compound; space group; functional; remark; result
MgMnNi4Au2N2; I4/mmm; HSE12s; not the ground state; magnetic moment 6.00 μB per formula unit
ZrO₂; C2/m, no. 12; r²SCAN0; -; total magnetic moment 0.00 μB/formula unit
MnGe₂; I4/mcm, no. 140; optB86b-vdW; other calculations of this phase find no net moment; total magnetic moment 1.56 μB/formula unit
Zn₁₂GeSi₅O₂₄; P1, no. 1; r²SCANh; -; net magnetic moment 0.00 μB per formula unit
InCo; Pm3̄m, no. 221; vdW-DF-cx; -; net moment per formula unit 0.29 μB
FeV₂S₄; C2/m, no. 12; TM; other calculations of this phase find no net moment; total magnetic moment 2.70 μB per formula unit
AlScCO; R3̄m, no. 166; r²SCAN+rVV10; -; net magnetic moment per formula unit 0.00 μB
OsZrH₃; Cmcm, no. 63; DFT-r2SCAN; -; net magnetic moment 0.00 μB/formula unit
Tl2HgS2; C2/m; r²SCAN+rVV10; -; net moment 0.00 μB/formula unit
CeIr6Sb; Fm-3m; DFT-r2SCAN; -; magnetic moment 0.00 μB per formula unit
CaSr₃O₄; Cmmm, no. 65; DFT-r2SCAN; -; net moment 0.00 μB per formula unit
stannite-type CdCu₂SiTe₄; -; r²SCANh; -; total magnetic moment 0.00 μB per formula unit
TaRbSe₃; Cmc2₁, no. 36; HSEsol; -; total spin moment 0.00 μB per formula unit
TiZrAmEuO₆; F4̄3m, no. 216; r²SCAN+U; -; net moment per formula unit 14.0 μB
kagome-staircase V₂Ni₃O₈; -; r²SCAN+U+rVV10; the magnetic order is undecided; magnetic moment per formula unit 2.00 μB
Ce2S2Te; P-3m1; mTASK; other calculations of this phase find no net moment; net magnetic moment per formula unit 2.0 μB
MoMgF₆; C2/m, no. 12; rVV10; other calculations of this phase find no net moment; magnetic moment per formula unit 2.0 μB
Zn₂CuPd; Pmmn, no. 59; DFT-r2SCAN; -; net moment 0.00 μB per formula unit
Sn₂C₈P₂O₇; R3̄, no. 148; r²SCAN+rVV10; -; magnetic moment per formula unit 0.00 μB
Sn₂HgLiP₂; P3̄m1, no. 164; DFT-r2SCAN; -; net magnetic moment per formula unit 0.00 μB
VO₂; P2₁/c, no. 14; DFT-PBEsol; -; total magnetic moment per formula unit 1.00 μB
Zr3Nb2Ge3B; P63/mcm; DFT-r2SCAN; -; net moment 0.00 μB/formula unit
Ag₂NaSbO₄; P2/c, no. 13; DFT-r2SCAN; -; magnetic moment per formula unit 0.00 μB
Co₃La₄O₁₀; I4/mmm, no. 139; DFT-r2SCAN; the magnetic order is undecided; magnetic moment 0.00 μB per formula unit